Simulation summary

With r2SCAN-L, we obtain for Sn5Pb2Si3 (Imm2) (+1% biaxial strain in the (001) plane) a density of states within about 0.2 eV of the Fermi energy of 0.162 states/eV per atom. With GGA-PBEsol, we obtain for CaYIrRh<sub>3</sub> (R3m) a density of states within about 0.2 eV of the Fermi energy of 0.838 states/eV per atom.